[r2SCAN+rVV10] La₂SbTe (space group Pmmn, No. 59): σ_abs/V for a small spherical nanoparticle in water at λ = 400–700 nm = 11 μm²/μm³, σ_abs/V for a small spherical nanoparticle in water at λ = 700–1350 nm = 15 μm²/μm³
[r2SCAN+rVV10] Eu2PI (space group R-3m): σ_abs/V for a small spherical nanoparticle in water at λ = 400–700 nm = 8.3 μm²/μm³, σ_abs/V for a small spherical nanoparticle in water at λ = 700–1350 nm = 6.2 μm²/μm³
[r2SCAN] Al₉Ru₂Y₃ (space group Immm, No. 71): σ_abs/V for a small spherical nanoparticle in water at λ = 400–700 nm = 14 μm²/μm³, σ_abs/V for a small spherical nanoparticle in water at λ = 700–1350 nm = 4.4 μm²/μm³
[r2SCAN] Au₂InLu₂ (space group P4/mbm, No. 127): σ_abs/V for a small spherical nanoparticle in water at λ = 400–700 nm = 21 μm²/μm³, σ_abs/V for a small spherical nanoparticle in water at λ = 700–1350 nm = 4.0 μm²/μm³
[r2SCAN] Ba₂Ga₆IrPd (space group R3̄m, No. 166): σ_abs/V for a small spherical nanoparticle in water at λ = 400–700 nm = 16 μm²/μm³, σ_abs/V for a small spherical nanoparticle in water at λ = 700–1350 nm = 5.2 μm²/μm³
[r2SCAN] Ag₄PdPt₄ (space group I4/mmm, No. 139): σ_abs/V for a small spherical nanoparticle in water at λ = 400–700 nm = 18 μm²/μm³, σ_abs/V for a small spherical nanoparticle in water at λ = 700–1350 nm = 4.5 μm²/μm³
[r2SCAN] Ni3In2S2 (space group R-3m): σ_abs/V for a small spherical nanoparticle in water at λ = 400–700 nm = 16 μm²/μm³, σ_abs/V for a small spherical nanoparticle in water at λ = 700–1350 nm = 9.1 μm²/μm³
[r2SCAN] Co₃GeZr₂ (space group R3̄m, No. 166): σ_abs/V for a small spherical nanoparticle in water at λ = 400–700 nm = 13 μm²/μm³, σ_abs/V for a small spherical nanoparticle in water at λ = 700–1350 nm = 4.3 μm²/μm³